r2SCAN+SOC gives tetragonal TaNbWRu [P4mm] a unit cell volume (Z = 1) of 65.19 Å³. r2SCAN predicts that Sn4GeSe5 [I4] has a unit cell volume (20 atoms) of 532.2 Å³. PET-OMAD-S (machine-learned potential) gives trigonal ordered Hg₀.₅Zn₀.₅Se [P3m1] a unit cell volume (8 atoms) of 203.8 Å³. vdW-DF-cx gives cubic Mo [Im3̄m] a unit cell volume of 30.82 Å³, a number of atoms in the cell of 2 and a volume per atom of 15.41 Å³. PBEsol predicts that L12 PtNi₃ has a unit cell volume (4 atoms) of 46.68 Å³. r2SCAN gives CaBi2 [Cmcm] a unit cell volume of 375.3 Å³ and a number of atoms in the cell of 12. r2SCAN+rVV10 predicts that tetragonal Cu₄HfTe₄ [I4̄2m] has a unit cell volume of 436.3 Å³ and a number of atoms in the cell of 18. r2SCAN predicts that hexagonal V₄SiC₃ [P6₃/mmc] has a unit cell volume of 161.3 Å³ and a number of formula units Z of 2. SevenNet-l3i5 (machine-learned potential) gives monoclinic IrPtNi₂Si₄ [Pm] a unit cell volume (Z = 1) of 109.2 Å³. r2SCAN predicts that rhombohedral NaAcS₂ [R3̄m] has a unit cell volume (hexagonal axes, 12 atoms) of 329.8 Å³. PET-OMat-S (machine-learned potential) predicts that wurtzite InN [P6₃mc] has a unit cell volume of 64.35 Å³ and a number of atoms in the cell of 4. PBEsol gives rhombohedral SnGe₈C [R3m] a unit cell volume (hexagonal axes, Z = 3) of 651.5 Å³ and a volume per atom of 21.72 Å³. r2SCAN gives cubic LiPdGa₂ [Pm3̄m] a unit cell volume (Z = 4) of 232.9 Å³. PBEsol gives CaNi2P2 [I4/mmm] a unit cell volume (Z = 2) of 138.3 Å³. Stillinger-Weber (force field) predicts that Cd5S3Te2 [I-4m2] has a unit cell volume (20 atoms) of 564.2 Å³. r2SCANh predicts that triclinic La₈PdTa₆MoO₃₂ [P1] has a unit cell volume (Z = 1) of 650.4 Å³ and a volume per atom of 13.55 Å³.